Computed values

Compound, Space group, Method, Result
BaMn₂Se₃, Cmcm, r²SCAN+rVV10, stiffness matrix element C44 16.7 GPa; stiffness matrix element C55 27.6 GPa; stiffness matrix element C66 32.5 GPa
CsInBr3, P-1, r²SCAN+rVV10, stiffness matrix element C45 -1.9 GPa; stiffness matrix element C46 -0.4 GPa; stiffness matrix element C56 0.9 GPa
InB₅O₈(OH)₂, C2, r2SCAN, stiffness matrix element C11 343 GPa; stiffness matrix element C12 123 GPa; stiffness matrix element C13 104 GPa; stiffness matrix element C22 415 GPa; stiffness matrix element C23 102 GPa; stiffness matrix element C33 365 GPa
Rb₂TcI₄Br₂, C2/m, r²SCAN+rVV10, stiffness matrix element C11 19.7 GPa; stiffness matrix element C12 11.2 GPa; stiffness matrix element C13 12.2 GPa; stiffness matrix element C22 24.5 GPa; stiffness matrix element C23 12.4 GPa; stiffness matrix element C33 22.8 GPa
Zr3NiGe3, C2/m, r2SCAN, stiffness matrix element C11 273 GPa; stiffness matrix element C12 105 GPa; stiffness matrix element C13 66.2 GPa; stiffness matrix element C22 221 GPa; stiffness matrix element C23 108 GPa; stiffness matrix element C33 254 GPa
La₄MgAg₃, Pmmm, r2SCAN, stiffness matrix element C11 64.5 GPa; stiffness matrix element C12 42.3 GPa; stiffness matrix element C13 42.6 GPa; stiffness matrix element C22 73.7 GPa; stiffness matrix element C23 24.6 GPa; stiffness matrix element C33 77.0 GPa
CaRh₂PdC, P4/mmm, r2SCAN, stiffness matrix element C11 323 GPa; stiffness matrix element C12 136 GPa; stiffness matrix element C13 107 GPa; stiffness matrix element C33 233 GPa; stiffness matrix element C44 45.0 GPa; stiffness matrix element C66 95.1 GPa
kilchoanite (Ca₃Si₂O₇), -, r2SCAN, stiffness matrix element C11 134 GPa; stiffness matrix element C12 61.2 GPa; stiffness matrix element C13 60.8 GPa; stiffness matrix element C22 169 GPa; stiffness matrix element C23 64.4 GPa; stiffness matrix element C33 154 GPa
Fe2P-type MnFeP, -, r2SCAN, stiffness matrix element C11 334 GPa; stiffness matrix element C12 106 GPa; stiffness matrix element C13 136 GPa; stiffness matrix element C33 281 GPa; stiffness matrix element C44 130 GPa
Cr₃FeRh₄, I4/mmm, r2SCAN, stiffness matrix element C11 282 GPa; stiffness matrix element C12 124 GPa; stiffness matrix element C13 159 GPa; stiffness matrix element C33 282 GPa; stiffness matrix element C44 153 GPa; stiffness matrix element C66 151 GPa
SiTe, Cmc2₁, r²SCAN+rVV10 and r²SCAN, stiffness matrix element C11 113 GPa; stiffness matrix element C12 21.0 GPa; stiffness matrix element C13 5.0 GPa; stiffness matrix element C22 27.3 GPa; stiffness matrix element C23 6.4 GPa; stiffness matrix element C33 102 GPa
SrAuBi, P6₃/mmc, r²SCAN+rVV10, stiffness matrix element C11 117 GPa; stiffness matrix element C12 65.9 GPa; stiffness matrix element C13 19.9 GPa; stiffness matrix element C33 56.8 GPa; stiffness matrix element C44 21.3 GPa
Ca₂ZnBiSb, Cmc2₁, r²SCAN+rVV10 and r²SCAN, stiffness matrix element C11 100 GPa; stiffness matrix element C12 35.4 GPa; stiffness matrix element C13 26.3 GPa; stiffness matrix element C22 76.5 GPa; stiffness matrix element C23 19.3 GPa; stiffness matrix element C33 50.2 GPa
RhIrTe₄, P2/m, r²SCAN+rVV10, stiffness matrix element C46 -10.9 GPa
Co₂Pd₂Pt₅, P1̄, r2SCAN, stiffness matrix element C11 326 GPa; stiffness matrix element C12 170 GPa; stiffness matrix element C13 150 GPa; stiffness matrix element C22 333 GPa; stiffness matrix element C23 143 GPa; stiffness matrix element C33 360 GPa
C₁₆H₁₈Cs₂N₄O₁₂V₂, P1̄, r²SCAN+rVV10, stiffness matrix element C11 50.9 GPa; stiffness matrix element C12 17.5 GPa; stiffness matrix element C13 15.8 GPa; stiffness matrix element C22 23.0 GPa; stiffness matrix element C23 12.9 GPa; stiffness matrix element C33 32.7 GPa